* AgSe3 (space group I4/mmm, #139): r²SCAN colour CIELAB (L*) 90, colour CIELAB (a*) 3, colour CIELAB (b*) 0.00, colour CIELAB (C*) 3
* Fm-3m TaN(100) on P42/mnm MgF2(100): r²SCAN+rVV10 shortest distance across 2.12 Å, interface dipole -0.499 eV
* Mo2RhPt6 (space group C2/m): r²SCAN reflectance (450 nm) 70 %, reflectance (550 nm) 71 %, reflectance (633 nm) 71 %, reflectance (650 nm) 71 %
* hexagonal Ru(0001)/cubic OsSi(110) stack: r²SCAN+rVV10 (remark: this method failed a lab check: work of separation) work of separation 4.56 J/m²
* Sr4Ir3O10 (space group P21/c, #14): r²SCAN formation energy -2.0 eV/atom
* Zr2GeN (space group P63/mmc, #194): r²SCAN volume 16 Å³/atom
* Mg2Rh5AgB2 (space group P4/mbm, #127): r²SCAN field gradient Vzz (Mg) -0.31 ×10²¹ V/m², field gradient's asymmetry (Mg) 0.86, quadrupole coupling size (Mg) 1.50 MHz, highest NQR line (Mg) 0.405 MHz, field gradient Vzz (Ag) -3.29 ×10²¹ V/m², field gradient's asymmetry (Ag) 0.00
* GdPdIn (space group P-62m, #189): r²SCAN site moments (Gd) 7.14 μB
* Sc3Ni2Ag (space group P4/mmm, #123), +2.4% biaxial strain parallel to (100): r²SCAN lattice constant c 10.26 Å, density 5.715 g/cm³, mean distance to the nearest neighbour 2.786 Å, shortest distance from Ag to its first shell of neighbours 3.016 Å, longest distance from Ag to its first shell of neighbours 3.538 Å, strain normal to the (100) plane -2.558 %
* Ba2BiInO6 (space group Fm-3m, #225): r²SCAN + SOC (remark: The undoped crystal's own electrons and holes change the coefficient by 10 μV/K or more up to 10¹⁹ per cm³ at 300 K, up to 10²⁰ at 600 K and up to 10²¹ at 900 K, and the second set's often at heavier doping and lower temperature too. Those values, of which some even have their sign reversed, hang on the gap, and on giving electrons and holes the same relaxation time. r2SCAN usually makes a gap too narrow. HSE06 gives these bands a gap of 0.89 eV) undoped carriers of each sign (300 K) 1.7e+18 per cm³, undoped carriers of each sign (600 K) 1.2e+19 per cm³, undoped carriers of each sign (900 K) 3.2e+19 per cm³
* GaTiSbO6 (space group P42nm, #102): r²SCAN (remark: signs depend on the cell's orientation) second-harmonic coefficient (d33) 2.79 pm/V, second-harmonic coefficient (d31) -0.42 pm/V
* scheelite-type KTcO4 (space group I41/a), interstitial H, in the growth that favours it most: r²SCAN with HSE06 band edges formation energy with Fermi level in mid gap 0.29 eV
* SrCaSn4 (space group F-43m, #216): r²SCAN states at Fermi level with spin-orbit coupling 0.21 per eV per atom
* Rb3Nd2PmS6 (space group C2/m, #12): r²SCAN+rVV10 shifted to the HSE06 gap refractive index at 589 nm (perpendicular to the ab plane) 2.18, refractive index at 589 nm (along a) 2.31, refractive index at 589 nm (along b) 2.31
* W2SeS3 (space group Pm), interstitial H, in the growth that favours it most: r²SCAN+rVV10 with HSE06 band edges formation energy with Fermi level in mid gap 2.07 eV
* diaboleite (H4Pb2CuO4Cl2): PBEsol net magnetic moment 0.1 μB/atom
* Ca2TmBiO6 (space group R3, #146): r²SCAN shifted to the HSE06 gap refractive index at long wavelengths 1.99, electronic permittivity 3.95, refractive index at 589 nm 2.05, birefringence at long wavelengths 0.032, birefringence at 589 nm 0.034, Abbe number 21
* Ca5YMg4 (space group Pmmm): r²SCAN log moment slope with log volume 0.10, hydrostatic bulk modulus 26.6 GPa
* Ga2AlNAs2 (space group Cm, #8): r²SCAN formation energy -0.5 eV/atom
* CaZnSSe (space group P-4m2, #115): HSE06 calculated smallest direct gap 2.753 eV
* AlMo5O9 (space group P-3, #147): r²SCAN+U largest atomic moment 1.71 μB, lead of parallel spins over the best other order -252 meV per magnetic atom
* Ba2(NO3)(OH)3 (space group P-62m, #189): r²SCAN highest phonon frequency 3776 cm-1, mean phonon frequency 672 cm-1, Debye temperature of the mean phonon frequency 1288 K, widest phonon gap 2329 cm-1, zero point energy 124.9 meV/atom, isochoric specific heat at 298 K 0.524 J/(g K)
* Li3AlF6 (space group Pna21, #33), Li_i center, in the growth limit that most favours this defect: r²SCAN with HSE06 band edges (remark: further charges may be stable) formation energy with Fermi level in mid gap -1.03 eV
* Pb4Zr3TiO12 (space group P1, #1), V_O center, 1a position with (x, y, z) = (0.5, 0.91, 0.01): DD-RSH-CAM (remark: further charges may be stable) transition level above valence band (+2/0) 3.21 eV, transition level below conduction band (+2/0) 1.24 eV